First-principles data

[r2SCAN+rVV10] tetragonal silicon(IV) sulfide (I-42d): volume of the conventional unit cell (Z = 4) = 260.3 Å³, volume per atom = 21.69 Å³
[DFT (PBEsol)] tetragonal TiNiCu₂ (P4/nmm): unit cell volume (Z = 2) = 97.97 Å³, volume per atom = 12.25 Å³